First-principles data

| compound | symmetry | functional | volume [Å³/atom] |
|---|---|---|---|
| Ti3PtC | Cmcm, no. 63 | DFT (r2SCAN) | 14.1 |
| ordered Hf0.5Ti0.5Te2 | P2/m, no. 10 | r²SCAN+D3(BJ) | 28.8 |
| Ni3Ir2Co5 | P3m1, no. 156 | PET-OMat-S (machine-learned potential) | 11.9 |
| Sr2Rh2Sn3 | C2/m, no. 12 | DFT (r2SCAN) | 24.5 |